Computed values

## Hf3NbC2N2 (R-3m)
phonons alone in r2SCAN, at 300 K results
electron mean free path λ at room temperature (r2SCAN): 4.8 nm